Simulation summary

crystal & space group & theory & isochoric molar heat capacity at 50 K [J/(mol K)] & isochoric molar heat capacity at 100 K [J/(mol K)] & isochoric molar heat capacity at 200 K [J/(mol K)] & isochoric molar heat capacity at 298 K [J/(mol K)] & isochoric molar heat capacity at 600 K [J/(mol K)] & isochoric molar heat capacity at 1000 K [J/(mol K)] \\
\hline
copper zinc tin oxide (CuZnSnO$_{4}$) & Imma, #74 & DFT (r2SCAN) & 19.6 & 55.3 & 107.8 & 135.8 & 163.1 & 170.1 \\